At the HSE06+D3 level, tellurite (TeO2) ((001)-plane biaxial strain: -3%) shows a largest Te–ligand distance in the first coordination shell of 2.122 Å and an out-of-plane strain ε_⊥ for the (001) orientation of 2.624 %.